formula & symmetry & functional & distance to the next valence band [eV] \\
\hline
KAuS₂ & P4/mbm & r2SCAN+rVV10 & 0.59 \\
PbGa₂O₅ & Cmcm & DFT (r2SCAN) & 0.00 \\
NaW₂O₅(AsO₄) & P2₁2₁2₁ & DFT (r2SCAN) & 0.00 \\
Ba₃SbAs & P2₁/c & r2SCAN+rVV10 & 0.00 \\
C15H15NO4 & P-1 & r2SCAN+rVV10 & 0.08 \\
strontium tellurate & Pbcn & DFT (r2SCAN) & 0.00 \\
NaYSn₂Cl₈ & P2/m & r2SCAN+rVV10 & 0.16 \\
K2SeS5 & P1 & r2SCAN+rVV10 & 0.14 \\
NaCuIn₂S₄ & I4̄ & DFT (r2SCAN) & 0.04 \\
Na4AgBr5 & R-3m & r2SCAN+rVV10 & 0.00 \\
Fr₃KPo₂ & P4̄m2 & r2SCAN+rVV10 & 0.05 \\
YAc(CN2)3 & R3 & DFT (r2SCAN) & 0.02 \\
Cs₂NaBP₂ & C2/m & r2SCAN+rVV10 & 0.05 \\
FrY₂CuS₄ & Cmcm & DFT (r2SCAN) & 0.00 \\
NaNbSe₂ & P6₃/mmc & DFT (r2SCAN) & 0.52 \\
Y₂S₆O₂₁ & P1̄ & DFT (r2SCAN) & 0.00 \\